r2SCAN meta-GGA run on Au6 La1 (space group C2/c) finished: unit-cell volume (28 atoms) = 562.9 Å³, volume per atom = 20.10 Å³
GGA-PBEsol run on Ag1 Al1 Ti1 (space group P6_3/mmc) finished: unit-cell volume (Z = 2) = 96.93 Å³
PBE0 run on thallium(I) hexafluoroantimonate (space group R-3) finished: unit-cell volume (hexagonal axes) = 432.7 Å³, number of formula units Z = 3
r2SCAN+U run on Al1 F2 O6 V3 (space group Pmma) finished: unit-cell volume = 241.0 Å³, number of atoms in the cell = 24
r2SCAN meta-GGA run on V1 W4 (space group I4/m) finished: unit-cell volume = 153.5 Å³, number of formula units Z = 2, volume per atom = 15.35 Å³
HISS run on Nb3TiGe2Sn2 (space group P3m1) finished: unit-cell volume = 153.3 Å³, number of atoms in the cell = 8
r2SCAN+rVV10 run on indium sesquitelluride (space group P2_1) finished: unit-cell volume (10 atoms) = 379.8 Å³
GGA-PBE run on Hf1 O8 Ti2 Zr1 (space group P-4m2) finished: unit-cell volume (12 atoms) = 129.3 Å³
GGA-PBEsol run on Al1 As4 Ga2 In1 (space group C2/m) finished: unit-cell volume (16 atoms) = 315.0 Å³
GGA-PBE run on Ca (space group Im-3m) finished: unit-cell volume (2 atoms) = 84.26 Å³
PET-OMat-S (machine-learned potential) run on PdSn (space group P21/m) finished: unit-cell volume (4 atoms) = 77.97 Å³
rev-vdW-DF2 run on C3O2 (space group Cmce) finished: unit-cell volume (20 atoms) = 295.5 Å³
r2SCAN+U run on Mg2 Ni3 O8 (space group C2/m) finished: unit-cell volume (26 atoms) = 250.4 Å³, volume per atom = 9.630 Å³
r2SCAN meta-GGA run on O5 Pb2 Sc2 (space group P4/mmm) finished: unit-cell volume (9 atoms) = 133.5 Å³
GGA-PBEsol run on Al1 As1 In3 P3 (space group Cm) finished: unit-cell volume = 394.1 Å³, number of formula units Z = 2, volume per atom = 24.63 Å³
GGA-PBEsol run on L12 PdAu3 (space group Pm-3m) finished: unit-cell volume = 65.36 Å³, number of atoms in the cell = 4